Calculated properties

Task: estimate the DFT-r2SCAN result for Bi2Ba2Si4O13 [C2/c].
Answer: electron eff. mass (13° off the (100) normal) 1.9 m₀, conduction-band effective mass along b 4.2 m₀ and electron m* at 13° relative to the c axis 4.3 m₀

Q: What does r2SCAN+rVV10 give for RbAlS3 [Cc]?
A: The electron effective mass at 13° from c* is 1.7 m₀, the conduction-band effective mass along b is 2.7 m₀ and the electron effective mass along a direction 13° from [100] is 2.9 m₀.

Q: What does r2SCAN+rVV10 give for C17H14ClNO [P21]?
A: The electron effective mass along a direction 13° from [100] is 5.4 m₀, the conduction-band effective mass along b is 6.7 m₀ and the electron effective mass at 13° from c* is 11 m₀.

Q: What does r2SCAN+rVV10 give for C10H9N3O3 [P-1]?
A: The electron mass 19° off the [110] direction is 1.9 m₀, the electron mass 8° off the [1−10] direction is 4.2 m₀ and the electron effective mass at 2° from c* is 20 m₀.

Q: What does r2SCAN+rVV10 give for Na3La3PaS8 [R-3m]?
A: The electron effective mass in the ab plane is 1.3 m₀ and the effective mass of electrons along the crystallographic c axis is 1.0 m₀.

Q: What does r2SCAN+rVV10 give for RbCs2Ge2Cl7 [C2/m]?
A: The electron effective mass along a is 0.31 m₀, the conduction-band effective mass along b is 0.34 m₀ and the me* (⊥ ab) is 9.8 m₀.

Task: estimate the r2SCAN+rVV10 result for Np2H2IBr3 [P3m1].
Answer: electron effective mass in the ab plane 18 m₀

Task: estimate the DFT-r2SCAN result for AlNiGd3S7 [P6_3].
Answer: electron effective mass in the ab plane 8.7 m₀ and effective mass of electrons along the crystallographic c axis 5.3 m₀

Q: What does r2SCAN+rVV10 give for Ti(NO3)4 [P21/c]?
A: The electron effective mass perpendicular to the bc plane is 34 m₀.

Q: What does DFT-r2SCAN give for gamma-CaSO4 [P6_422]?
A: The electron effective mass in the ab plane is 0.67 m₀ and the effective mass of electrons along the crystallographic c axis is 0.65 m₀.

Q: What does DFT-r2SCAN give for Y3ONTe2 [Pnma]?
A: The conduction-band effective mass along b is 0.29 m₀ and the electron effective mass along a is 5.3 m₀.

Q: What does r2SCAN+rVV10 give for PbTlSCl [P3m1]?
A: The electron effective mass in the ab plane is 0.36 m₀ and the effective mass of electrons along the crystallographic c axis is 0.26 m₀.

Q: What does r2SCAN+rVV10 give for GaZnAgTe3 [Cm]?
A: The conduction-band effective mass along b is 0.085 m₀, the electron m* at 22° relative to the c axis is 0.12 m₀ and the electron eff. mass (22° off the (100) normal) is 0.15 m₀.

Q: What does r2SCAN+rVV10 give for SnLaCsSe3 [P2_1/m]?
A: The conduction-band effective mass along b is 0.17 m₀, the electron effective mass along a direction 3° from [100] is 1.6 m₀ and the electron effective mass at 3° from c* is 4.3 m₀.

Task: estimate the r2SCAN+rVV10 result for AuMnCs2Se4 [Amm2].
Answer: electron effective mass along a 0.26 m₀, effective mass of electrons along the crystallographic c axis 1.8 m₀ and conduction-band effective mass along b 2.1 m₀

Task: estimate the r2SCAN+U result for FrMoS2O8 [P-3].
Answer: electron effective mass in the ab plane 5.3 m₀

Task: estimate the DFT-r2SCAN result for ordered In1.5Ga0.5F3 [Fmmm].
Answer: electron effective mass along a 0.16 m₀, effective mass of electrons along the crystallographic c axis 1.1 m₀ and conduction-band effective mass along b 3.1 m₀

Q: What does r2SCAN+rVV10 give for ThPuCl6 [R-3]?
A: The electron effective mass in the ab plane is 14 m₀ and the effective mass of electrons along the crystallographic c axis is 14 m₀.

Task: estimate the r2SCAN+U+rVV10 result for Mn(NH3)2F2 [C2/m].
Answer: electron mass 7° off the [10−1] direction 0.48 m₀, electron effective mass at 29° from c* 0.53 m₀ and conduction-band effective mass along b 0.56 m₀

Task: estimate the r2SCAN+rVV10 result for LiScGeS3 [P21/m].
Answer: conduction-band effective mass along b 0.38 m₀, electron effective mass along a direction 10° from [100] 3.7 m₀ and electron effective mass at 10° from c* 33 m₀

Q: What does r2SCAN+U give for K3Cr(OH)6 [R-3c]?
A: The electron effective mass in the ab plane is 0.62 m₀ and the effective mass of electrons along the crystallographic c axis is 0.53 m₀.

Task: estimate the r2SCAN+rVV10 result for Re2BeO8 [P-3m1].
Answer: electron effective mass in the ab plane 3.8 m₀ and effective mass of electrons along the crystallographic c axis 4.6 m₀

Task: estimate the DFT-r2SCAN result for Rb2PO3 [C2/m].
Answer: electron effective mass along a 0.63 m₀, conduction-band effective mass along b 0.77 m₀ and me* (⊥ ab) 1.8 m₀

Q: What does DFT-r2SCAN give for CeNaSiS4 [P2_1/m]?
A: The electron effective mass along a is 21 m₀.